Simulation summary

We ran r2SCAN meta-GGA on Sc5InAl4 (P4/mmm) and found that its bandwidth of hyperbolic dispersion is 0.00 eV and its mean imaginary dielectric constant ε₂ due to interband transitions at wavelengths of 800 to 2500 nm is 25.
We ran r2SCAN meta-GGA on Ca2CoRh2 (Immm) and found that its enthalpy of formation is -0.28 eV per atom.